{"compound": "MoCr2Ge", "space_group": "Ama2", "method": "r2SCAN", "elastic shear modulus [GPa]": 110, "elastic modulus [GPa]": 262, "Poisson ratio": 0.19, "calculated density [g/cm³]": 8.35, "bulk modulus −V(∂P/∂V) [GPa]": 141, "universal anisotropy factor AU": 0.08}